WN (tungsten nitride) [Pnma, No. 62] was studied in HSE03, where its calculated bandgap equals 0.0 eV. Ta$_{8}$Pt intermetallic [I4/mmm, No. 139] was studied in r²SCAN, where its calculated bandgap equals 0.0 eV.